Simulation summary

Y2NICl2 (space group C2/m) by r²SCAN+rVV10 → cell volume V (24 atoms) 654.7 Å³
TiPb$_2$O$_4$ (space group #139) by DFT (r2SCAN) → cell volume V (Z = 2) 196.3 Å³
Pb$_5$Si$_{10}$C (space group #156) by MACE-MPA-0 (machine-learned potential) → cell volume V (Z = 1) 396.2 Å³, volume per atom 24.77 Å³
orthorhombic BiNbTe₄ (space group No. 74) by optB88-vdW → cell volume V 845.2 Å³, number of formula units Z 4